{"compound": "Ag2InGaS4", "space_group": "I-4", "method": "self-consistent phonons (a learned potential corrected by r2SCAN, on DFT's structure as the potential relaxed it when warm)", "dynamical stabilization temperature (SCPH, r2SCAN-corrected potential) [K]": 0.0, "lattice anharmonicity σ at room temperature (SCPH with an r²SCAN-corrected force field, zero-point effects omitted)": 0.28, "static frequency of the softest cell-doubling mode at room temperature (SCPH, r2SCAN-corrected potential) [cm^-1]": 31, "static frequency of the lowest-lying zone-centre optic mode at room temperature by SCPH with an interatomic potential corrected to the r2SCAN level [cm^-1]": 31, "SCPH static frequency of the lowest Γ-point optical mode (if polar) at room temperature with an r2SCAN-corrected MLIP [cm^-1]": 31, "lowest static phonon frequency in the supercell at room temperature (SCPH, r2SCAN-corrected potential) [cm^-1]": 26}